{"formula": "YAgO", "sg": "P4/nmm, no. 129", "xc": "r²SCAN", "DOS at EF [per eV per atom]": 0.086}
{"formula": "LaNiSi3", "sg": "Cmmm, no. 65", "xc": "r²SCAN", "DOS at EF [per eV per atom]": 0.27}
{"formula": "Y4Pt2In5", "sg": "P2/m, no. 10", "xc": "r²SCAN", "DOS at EF [per eV per atom]": 0.56}
{"formula": "Nd2Zn5Pb", "sg": "Cmcm, no. 63", "xc": "r²SCAN", "DOS at EF [per eV per atom]": 0.39}
{"formula": "Ni3Al7", "sg": "Im-3m", "xc": "r²SCAN", "DOS at EF [per eV per atom]": 0.26}
{"formula": "LuScIn", "sg": "P63/mmc, no. 194", "xc": "r²SCAN", "DOS at EF [per eV per atom]": 0.91}
{"formula": "Cu2Ti5S10", "sg": "P-1, no. 2", "xc": "r²SCAN", "DOS at EF [per eV per atom]": 0.45}
{"formula": "La3CuGe2", "sg": "Pnma", "xc": "r²SCAN", "DOS at EF [per eV per atom]": 0.42}